DFT results

With r²SCAN, we obtain for monoclinic Ca3Ni4Ga2 (space group C2/m) a Ga-site V_zz of 10.5 ×10²¹ V/m², a quadrupole asymmetry parameter for gallium of 0.27, an absolute value of the nuclear quadrupole coupling constant of gallium of 43.3 MHz and a highest Ga NQR frequency of 21.9 MHz.
With r²SCAN, we obtain for tetragonal Sc5Ru4Sn (space group P4/mmm) a Sn-site V_zz of -10.3 ×10²¹ V/m² and a quadrupole asymmetry parameter for tin of 0.00.
Calculations on monoclinic Hf3Zr2Ge4 (space group P21/c) with r²SCAN yield a Zr-site V_zz of 3.54 ×10²¹ V/m², a quadrupole asymmetry parameter for zirconium of 0.32, an absolute value of the nuclear quadrupole coupling constant of zirconium of 15.1 MHz and a highest Zr NQR frequency of 4.44 MHz.
With r2SCAN+rVV10, we obtain for triclinic C26H26Cd2N4O10 (space group P-1) a Cd-site V_zz of -9.26 ×10²¹ V/m² and a quadrupole asymmetry parameter for cadmium of 0.15.
With r2SCAN+rVV10, we obtain for tetragonal BaAgSb (space group I41md) a Sb-site V_zz of -16.5 ×10²¹ V/m², a quadrupole asymmetry parameter for antimony of 0.12, an absolute value of the nuclear quadrupole coupling constant of antimony of 217 MHz and a highest Sb NQR frequency of 64.8 MHz.
Calculations on hexagonal Y3Ni2In4 (space group P-6) with r²SCAN yield an Y-site V_zz of 1.84 ×10²¹ V/m² and a quadrupole asymmetry parameter for yttrium of 0.90.
With r²SCAN, we obtain for tetragonal Li2ScHfPd2In2 (space group P-4m2) a Li-site V_zz of 0.03 ×10²¹ V/m², a Sc-site V_zz of 0.01 ×10²¹ V/m², a Hf-site V_zz of -0.59 ×10²¹ V/m², a quadrupole asymmetry parameter for hafnium of 0.00, an absolute value of the nuclear quadrupole coupling constant of hafnium of 48.2 MHz and a highest Hf NQR frequency of 10.3 MHz.
With r²SCAN, we obtain for monoclinic SrLa2Ni (space group C2/m) a Sr-site V_zz of -3.52 ×10²¹ V/m², a quadrupole asymmetry parameter for strontium of 0.15, an absolute value of the nuclear quadrupole coupling constant of strontium of 25.9 MHz, a highest Sr NQR frequency of 4.32 MHz, a La-site V_zz of 6.41 ×10²¹ V/m² and a quadrupole asymmetry parameter for lanthanum of 0.80.
With r²SCAN, we obtain for cubic Rb4AgCd3F12 (space group Im-3m) a Rb-site V_zz of 0.65 ×10²¹ V/m², a quadrupole asymmetry parameter for rubidium of 0.93, an absolute value of the nuclear quadrupole coupling constant of rubidium of 2.10 MHz, a highest Rb NQR frequency of 1.19 MHz, an Ag-site V_zz of 26.7 ×10²¹ V/m² and a quadrupole asymmetry parameter for silver of 0.00.
Calculations on orthorhombic Au14SnAs (space group Amm2) with r²SCAN yield a Sn-site V_zz of -2.09 ×10²¹ V/m², a quadrupole asymmetry parameter for tin of 0.59, an As-site V_zz of -5.25 ×10²¹ V/m², a quadrupole asymmetry parameter for arsenic of 0.16, an absolute value of the nuclear quadrupole coupling constant of arsenic of 39.5 MHz and a highest As NQR frequency of 19.8 MHz.
Calculations on trigonal Hf3VGa2N2 (space group P3m1) with r²SCAN yield a V-site V_zz of -0.02 ×10²¹ V/m².
With r²SCAN, we obtain for hexagonal Sc4SnC2S (space group P-6m2) a Sn-site V_zz of -38.2 ×10²¹ V/m², a quadrupole asymmetry parameter for tin of 0.00, a C-site V_zz of 0.41 ×10²¹ V/m², a quadrupole asymmetry parameter for carbon of 0.00, a S-site V_zz of 2.30 ×10²¹ V/m² and a quadrupole asymmetry parameter for sulfur of 0.00.
Calculations on monoclinic Rb2Am3O6 (space group C2/m) with r²SCAN yield a Rb-site V_zz of -7.96 ×10²¹ V/m², a quadrupole asymmetry parameter for rubidium of 0.02, an absolute value of the nuclear quadrupole coupling constant of rubidium of 25.7 MHz and a highest Rb NQR frequency of 12.8 MHz.
With r2SCAN+rVV10, we obtain for monoclinic K2MgI2Br2 (space group C2/m) a Br-site V_zz of 14.9 ×10²¹ V/m², a quadrupole asymmetry parameter for bromine of 0.25, an absolute value of the nuclear quadrupole coupling constant of bromine of 111 MHz and a highest Br NQR frequency of 56.0 MHz.
Calculations on rhombohedral iron(III) hypophosphite (space group R-3) with r2SCAN+rVV10 yield a P-site V_zz of -2.72 ×10²¹ V/m² and a quadrupole asymmetry parameter for phosphorus of 0.52.
With r²SCAN, we obtain for Ni4RhCu4 (space group I4/mmm) a Ni-site V_zz of -0.97 ×10²¹ V/m², a quadrupole asymmetry parameter for nickel of 0.23, an absolute value of the nuclear quadrupole coupling constant of nickel of 3.81 MHz, a highest Ni NQR frequency of 1.92 MHz, a Rh-site V_zz of 1.11 ×10²¹ V/m² and a quadrupole asymmetry parameter for rhodium of 0.00.